DFT results

Zr₄O (space group Pm3̄m); MACE-MPA-0 (machine-learned potential); conventional cell volume: 94.80 Å³; number of formula units Z: 1; volume per atom: 18.96 Å³